Calculated properties

Hf₂MoFe₃ (R-3m, #166), neutral Vac_{Mo} defect, 24-site supercell; PBEsol+DMFT (remark: not the ground state); largest paramagnetic-state d-shell local moment at long times 1.106 μ_B; largest instantaneous d-electron local moment 2.103 μ_B
BaTi₂GaO₆ (Cm, #8); PBEsol+DMFT; largest paramagnetic-state d-shell local moment at long times 0.982 μ_B; largest instantaneous d-electron local moment 1.388 μ_B
FePtRhGe (F-43m); PBEsol+DMFT; largest paramagnetic-state d-shell local moment at long times 2.682 μ_B; largest instantaneous d-electron local moment 2.824 μ_B
Cu2FeSiSe4 (Fmm2); PBEsol+DMFT; largest paramagnetic-state d-shell local moment at long times 3.770 μ_B; largest instantaneous d-electron local moment 3.816 μ_B
CuTi4InSe8 (I-4m2); PBEsol+DMFT; largest paramagnetic-state d-shell local moment at long times 0.495 μ_B; largest instantaneous d-electron local moment 1.585 μ_B
Ruddlesden–Popper Sr₃V₂O₇ (I4/mmm, #139), uniaxial strain ε = +2.4% along [100]; PBEsol+DMFT; largest paramagnetic-state d-shell local moment at long times 0.527 μ_B; largest instantaneous d-electron local moment 1.580 μ_B; effective mass enhancement 1.794
Fe₇Ga (I4/mmm, #139), -1.5% equibiaxial strain in (110); PBEsol+DMFT; largest paramagnetic-state d-shell local moment at long times 2.296 μ_B; largest instantaneous d-electron local moment 2.599 μ_B
VRuCu₂ (P4/mmm, #123); PBEsol+DMFT; largest paramagnetic-state d-shell local moment at long times 0.457 μ_B; largest instantaneous d-electron local moment 1.918 μ_B; effective mass enhancement 1.356
WNi₃ (100) (I4/mmm, #139), thickness t = 3.5 Å; PBEsol+DMFT; largest paramagnetic-state d-shell local moment at long times 0.161 μ_B; largest instantaneous d-electron local moment 1.059 μ_B; effective mass enhancement 1.293
BaCaNb₂B₈ (Immm, #71); PBEsol+DMFT; largest paramagnetic-state d-shell local moment at long times 0.000 μ_B; largest instantaneous d-electron local moment 1.667 μ_B; effective mass enhancement 1.023
TlMnAlF6 (P312), neutral H interstitial, 27-atom cell; PBEsol+DMFT; largest paramagnetic-state d-shell local moment at long times 4.919 μ_B; largest instantaneous d-electron local moment 4.926 μ_B
Mn₅Si₃ (P6₃/mcm, #193), Fe_{Mn} defect (15-fold site), 1/20 substitution; PBEsol+DMFT; largest paramagnetic-state d-shell local moment at long times 0.981 μ_B; largest instantaneous d-electron local moment 2.172 μ_B